Simulation summary

* GaSb channel with a Sc₀.₉B₀.₁O₁.₅ dielectric: r2SCAN with hybrid band edges (remark: a learned potential made the glass; this method failed its lab check) electron tunneling barrier 2.213 eV, hole tunneling barrier 3.32 eV
* Ru2PdGa3 (Cmmm), (110) surface, ending in half a plane of Pd over Ga: DFT (r2SCAN) direction-averaged surface stress (tensile positive) 2.0 N/m
* Ce₂PoO₂ (#139): DFT (r2SCAN) formation energy from the elements -3.11 eV atom⁻¹
* Ti2Mn2CoSn (P-3m1), double counting: fixed, bands: pbesol, kelvin: 600: PBEsol+DMFT at 600 K with a fixed double counting minimum of the magnetic-ion character at the VBM and at the CBM (DMFT, 0 if gapless or if the gap is set by a wide band) 0.00 %
* Nb₃BP (#63): DFT (r2SCAN) unscreened Drude plasma frequency ħω_p 4.10 eV, minimum Drude plasma frequency over polarization directions 3.87 eV, energy of the lowest-lying plasmon 20.96 eV, solar-weighted absorptance of an optically thick sample 43 %, VLT (10 nm film) 21 %, hyperbolic bandwidth 0.00 eV
* ordered In₀.₂Ga₀.₈P₀.₂As₀.₈ (#160), at 4 GPa: hybrid DFT (HSE06) cell length a 3.972 Å, unit-cell parameter c 48.91 Å, mass density 5.399 g/cm^3, mean NN distance 2.408 Å, shortest bond length from Ga to its first coordination sphere 2.335 Å, longest Ga–neighbour distance in the first coordination sphere 2.429 Å
* HfTa14Nb (Cmmm): DFT (r2SCAN) Re(ε) at 633 nm -6.0, optical dielectric constant (imaginary part, 633 nm) 6.5
* Ru3CuAl4 (P4/mmm): AM05 (remark: doubtful: it includes the strain energy of another functional's geometry) formation energy from the elements -0.58 eV atom⁻¹
* ordered Mg₀.₆Hg₀.₄O (#71): DFT (PBEsol) cell volume per atom 11.6 Å3/atom
* cesium cadmium sulfide Cs₂Cd₆S₇ (#113), (210) slab: r2SCAN+rVV10 surface energy 0.52 J m⁻²
* copper beryllium tin sulfide Cu₂BeSnS₄ (#121), Al_Sn, in the growth environment that most promotes this defect: r2SCAN with HSE06 band edges formation energy E_f of the defect with charge 0 for a Fermi level at the top of the valence band 0.83 eV, formation energy E_f of the defect with charge -1 for a Fermi level at the top of the valence band 0.91 eV
* Sc-Cu-Zn compound Sc₃CuZn (#63): DFT (r2SCAN) (remark: metallic, and in good metals electrons carry most of the heat) Pugh's ratio B/G 1.86, longitudinal acoustic velocity 5.40 km/s, transverse wave speed cT 3.03 km/s, Debye-averaged speed of sound 3.37 km/s, Debye temperature (ΘD) 374 K, minimum lattice contribution to the thermal conductivity 0.89 W/m·K
* calcium platinum nickel silicide CaPtNiSi₂ (#119): optPBE-vdW cell volume per atom 16.8 Å3/atom
* hafnium molybdenum carbide HfMoC₂ (#194): DFT (r2SCAN) mass density 11.08 g/cm^3, mean NN distance 2.222 Å, cell length a 3.125 Å, unit-cell parameter c 10.58 Å, average distance from the Hf site to its 6 nearest neighbors 2.268 Å
* CaFe₅O₂₂P₅ (#2): r2SCAN+U distance to the convex hull 41 meV atom⁻¹, mass density 3.60 g/cm^3
* RbPbAsCl6 (P312): r2SCAN+rVV10 Cl quadrupolar coupling constant CQ (absolute value) 23.1 MHz, maximum chlorine nuclear quadrupole resonance (NQR) frequency 12.2 MHz
* magnesium antimonide MgSb₃ (#25), Mössbauer signal from 121Sb nuclei: r2SCAN+rVV10 mean isomer shift δ with respect to InSb -1.67 mm/s
* Sc₂CI₂ (#164): r2SCAN+rVV10 DOS at EF with SOC 0.05 per eV per atom
* Rb3Sc2TiTe6 (C2/m): r2SCAN+rVV10 shifted to the HSE06 gap calculated onset–gap separation (E_onset − E_gap) 0.45 eV, photon energy hν at the 10 per micron onset of direct absorption 2.45 eV, α_direct at λ = 589 nm 6.4 per μm, η_max of an ideal 0.5 μm thick solar cell (direct transitions only) 23.0 %
* SrCoPdO6 (P-31c): DFT (r2SCAN) DOS near EF (about ±0.4 eV) 0.461 states/eV per atom, spin polarization around the Fermi energy -85.52 %, maximum local spin moment 1.205 μ_B, ΔE relative to the P312 configuration -0.438 meV atom⁻¹
* zirconium aluminum carbide Zr₅Al₃C (#193): DFT (r2SCAN) electron-phonon interaction constant λel-ph 1.20, Σλ_ν/λ for the three lowest phonon branches (ν = 1–3) 56 %, SC transition temperature (Tc) 6.4 K, Tc (anisotropic) 7.9 K, Tc (McMillan) 6.8 K, Tc (Allen-Dynes) 7.4 K
* lanthanum rhodium tungsten oxide LaRhWO₆ (#14), NSP calculation: DFT (r2SCAN) formation energy from the elements -2.41 eV atom⁻¹
* niobium nickel indium carbide Nb₄NiInC₂ (#187): DFT (r2SCAN) cell length a 3.140 Å, unit-cell parameter c 13.64 Å
* tetragonal PbTiO₃(100) on a cubic CdS(110) substrate: r2SCAN+rVV10 interfacial work of separation 0.751 J m⁻², minimum atom–atom distance between film and substrate 2.33 Å, interfacial dipole -1.23 eV
* calcium gold oxide CaAu₂O₄ (#88), Y_Ca, reservoirs: phases into which the host would decompose: r2SCAN with HSE06 band edges (remark: further charges may be stable) formation energy with the Fermi level at midgap 0.25 eV
* KMoTeO6 (P-31c): DFT (r2SCAN) cell volume per atom 15.8 Å3/atom
* Ca-Mg-Ag compound CaMg₆Ag₆ (#71): DFT (r2SCAN) formation energy from the elements -0.17 eV atom⁻¹
* Fe-Co compound FeCo₆ (#12): r2SCAN, harmonic max. phonon freq. (r2SCAN) 305 1/cm, DFT (r2SCAN) frequency of the lowest-lying period-doubling lattice mode (imaginary taken as negative) 109 1/cm, upper bound over lower bound of the lowest forbidden phonon frequency range (DFT-r2SCAN, 1 if there is none) 1, r2SCAN harmonic volumetric specific heat at 298 K 3.413 MJ/(m³·K)
* 2-MnP₄(100) surface (#2), terminated by P over P and P: DFT (r2SCAN) outward relaxation of surface P atoms relative to the slab center -0.04 Å
* MgZnY4O8 (F-43m): DFT (PBEsol) ε(0) 15.5
* lead zinc manganese oxide Pb₂ZnMnO₆ (#146): hybrid DFT (HSE06) maximum atomic magnetic moment μ_max 4.20 μ_B, saturation magnetization 0.46 T
* KHfO₅As (#15): DFT (r2SCAN) electron occupation of the 3p subshell per potassium atom 6.0, occupied K 3p band center relative to the valence band maximum -10.97 eV, electron occupation of the 5d subshell per hafnium atom 1.7, occupied Hf 5d band center relative to the valence band maximum -3.07 eV, electron occupation of the 4s subshell per arsenic atom 0.5, occupied As 4s band center relative to the valence band maximum -8.82 eV